NiRhPdAl (F-43m) by r²SCAN -> states at the Fermi level 0.59 per eV per atom
Ca₂ZnSnO₅ (Cmc2₁) by r²SCAN -> strongest infrared line 350 cm-1, strongest infrared line's intensity 633 km/mol, total infrared intensity 5763 km/mol, highest polar longitudinal frequency 694 cm-1
Ag2ZrIn (Fm-3m) by r²SCAN -> mean Bader charge (Ag) -0.79 e, mean Bader charge (Zr) 1.51 e, mean Bader charge (In) 0.07 e
ordered Na₀.₈Li₀.₂Bi (P4/mmm) by r2SCAN+rVV10 -> calculated band gap 0.00 eV
Ti₃Al (I4/mmm) by r²SCAN -> states at the Fermi level 0.73 per eV per atom
Nb₄V₁₂BeB₉ (P4/mcc), (112)-oriented surface by r²SCAN -> surface energy 3.27 J/m²
FeWO₃F₂ (Cmcm) by r2SCAN+U -> energy above hull 6 meV/atom, density 5.96 g/cm³
ordered Ba₀.₀₆₂₅Sr₀.₁₈₇₅Ca₀.₇₅ (P4/mmm) by r²SCAN -> field gradient Vzz (Ba) 0.38 ×10²¹ V/m², field gradient's asymmetry (Ba) 0.00, quadrupole coupling size (Ba) 2.19 MHz, highest NQR line (Ba) 1.09 MHz